Calculated properties

Task: estimate the r2SCAN meta-GGA result for GaLa$_3$OS$_5$ (Pnma, #62).
Answer: net moment 0.00 μB/atom

Task: estimate the r2SCAN meta-GGA result for amorphous Fe64B24Ta12 (remark: a learned potential made the glass).
Answer: density 9.089 g/cm³, mean coordination 11.94, mean bond length 2.492 Å and formation energy -0.002 eV/atom

Q: What does r2SCAN meta-GGA give for Cr$_3$Ba$_2$As$_2$O$_2$ (I4/mmm, #139)?
A: The rms displacement along one axis at 0 K (Ba) is 0.036 Å, the rms displacement along one axis at 0 K (Cr) is 0.045 Å, the rms displacement along one axis at 0 K (As) is 0.043 Å and the rms displacement along one axis at 0 K (O) is 0.061 Å.

Task: estimate the r2SCAN+U result for VSnF$_5$ (Immm, #71).
Answer: energy of formation -2.79 eV/atom

Task: estimate the r2SCAN meta-GGA result for CrLa$_2$C$_2$ (P4$_2$/mnm, #136).
Answer: mean Bader basin volume (La) 22.2 Å³, mean Bader basin volume (Cr) 12.1 Å³ and mean Bader basin volume (C) 14.3 Å³

Task: estimate the DD-RSH-CAM result for the point defect Nb$_{\mathrm{Ti}}$ in TiBa$_2$O$_4$ (P2$_1$/c, #14).
Answer: transition level above valence band (+1/0) 5.64 eV, transition level below conduction band (+1/0) 1.66 eV, transition level above valence band (0/-1) 5.85 eV, transition level below conduction band (0/-1) 1.45 eV, transition level above valence band (-1/-2) 6.69 eV and transition level below conduction band (-1/-2) 0.61 eV

Q: What does r2SCAN with HSE06 band edges give for Tb on Sn's site in foordite (SnNb2O6) (in the growth that favours it most) (remark: further charges may be stable)?
A: The formation energy with Fermi level in mid gap is 0.60 eV.

Q: What does r2SCAN+U give for VIn$_3$O$_6$ (R$\bar{3}$, #148)?
A: The volume is 12.4 Å³/atom.

Q: What does r2SCAN meta-GGA give for Co$_2$La$_2$Ge$_2$N (C2/m, #12)?
A: The nearest neighbours (Co–N) is 1.82 Å, the nearest neighbours (Co–Ge) is 2.38 Å and the nearest neighbours (La–N) is 2.65 Å.

Task: estimate the HSE06 hybrid DFT result for CsSbF$_4$ (201) (Pbam, #55) (terminated by a half-occupied layer of F, with F beneath, from the bulk band edges).
Answer: surface electron affinity 1.54 eV

Q: What does GW (G0W0@r2SCAN) give for Cd$_3$Pb$_2$SeTe$_4$ (Cm, #8)?
A: The computed smallest direct gap is 1.914 eV.

Task: estimate the r2SCAN meta-GGA result for CuMg5O6 (C2/m) (at 600 K).
Answer: lattice thermal conductivity 6.7 W/(m K), isotopically pure lattice thermal conductivity 6.7 W/(m K), lattice thermal conductivity in 100 nm grains 5.0 W/(m K), lattice thermal diffusivity 1.6 mm²/s, isochoric heat capacity 4.11 MJ/(m³ K) and heat capacity weighted anharmonic linewidth percent of frequency 3.5